DFT-PBEsol gives Cu5Co3Ni6 (space group Cm, no. 8) a cell volume of 300.0 Å³ and a number of formula units Z of 2. r²SCAN+rVV10 gives CuAlI4 (space group I-4, no. 82) a volume of the unit cell (12 atoms) of 424.1 Å³. MACE-MPA-0 (machine-learned potential) gives MnAl6Ge2 (space group P-62m, no. 189) a volume of the conventional unit cell (Z = 1) of 142.7 Å³. MACE-MPA-0 (machine-learned potential) predicts that MgCuZnCdSe4 (space group I-4, no. 82) has a unit-cell volume (16 atoms) of 412.7 Å³ and a volume per atom of 25.79 Å³. DFT-PBEsol predicts that SiGe (space group P-6m2) has a volume of the unit cell (4 atoms) of 84.97 Å³. MS-B86bl gives PbB2HfO6 (space group R-3, no. 148) a cell volume (hexagonal axes, Z = 3) of 377.3 Å³. PBE+U predicts that NbVO5 (space group Pmn2_1, no. 31) has a volume of the conventional unit cell of 189.5 Å³ and a number of atoms in the cell of 14. DFT (r2SCAN) predicts that CeTi2O6 (space group C2/c, no. 15) has a volume of the unit cell (36 atoms) of 423.7 Å³ and a volume per atom of 11.77 Å³. DFT (LDA) predicts that L12 HfPt3 has a unit cell volume of 62.03 Å³ and a number of formula units Z of 1. DFT (r2SCAN) predicts that La2VO5 (space group I4mm) has a unit cell volume of 228.8 Å³ and a number of formula units Z of 2. HSEsol predicts that MgAl2O4 (space group R3m, no. 160) has a unit-cell volume (hexagonal axes) of 1555 Å³, a number of formula units Z of 24 and a volume per atom of 9.255 Å³. PET-MAD-S 1.6 (machine-learned potential) gives Ag6SiSb (space group Pmm2, no. 25) a unit cell volume of 144.5 Å³, a number of atoms in the cell of 8 and a volume per atom of 18.06 Å³. r²SCAN+rVV10 gives CaInN (space group P6_3mc, no. 186) a cell volume (6 atoms) of 110.6 Å³. DFT-PBE gives NdMn4Al8 (space group I4/mmm, no. 139) a cell volume (26 atoms) of 403.3 Å³. DFT-PBEsol predicts that HgZn4STe4 (space group I-4) has a unit cell volume of 539.4 Å³ and a number of formula units Z of 2. r²SCAN+rVV10 gives Sc4As3 (space group R-3m, no. 166) a conventional cell volume (hexagonal axes, 21 atoms) of 460.7 Å³ and a volume per atom of 21.94 Å³. r²SCAN+rVV10 gives C12H20N6O8S2Zn (space group C2/m, no. 12) a cell volume V (Z = 2) of 1009 Å³. r²SCAN+D3(BJ) predicts that Sc2ZnAl (space group P4/mmm, no. 123) has a unit cell volume of 73.91 Å³ and a number of formula units Z of 1. DFT-PBEsol gives 2H-ScCuO2 (space group P63/mmc) a cell volume of 100.2 Å³ and a number of atoms in the cell of 8. DFT-PBEsol gives Ti3N2O3 (space group Cmcm, no. 63) a cell volume (32 atoms) of 361.8 Å³. PET-OMat-S (machine-learned potential) gives galena (PbS) a volume of the unit cell (Z = 4) of 216.4 Å³. DFT (r2SCAN) gives Y3Si2 (space group R-3, no. 148) a cell volume V (hexagonal axes, 45 atoms) of 1133 Å³. DFT (r2SCAN) predicts that AgGa2AsSeS (space group C2221) has a unit cell volume of 556.3 Å³, a number of formula units Z of 4 and a volume per atom of 23.18 Å³. r²SCAN+rVV10 predicts that Tl3Sr2PaSe6 (space group C2/m, no. 12) has a unit-cell volume (24 atoms) of 742.8 Å³.